First-principles data

[linear response in PBEsol] HfZrCu2Ga2 (space group P-6m2, No. 187): electron-phonon coupling constant λ = 0.21
[linear response in r2SCAN] TbPt2Sn (space group P63/mmc, No. 194): electron-phonon coupling constant λ = 0.34
[linear response in r2SCAN] LiN2 (space group R-3m, No. 166), spin-orbit: if heavy: electron-phonon coupling constant λ = 0.59
[linear response in r2SCAN] TiNbB2 (space group Amm2, No. 38): electron-phonon coupling constant λ = 0.32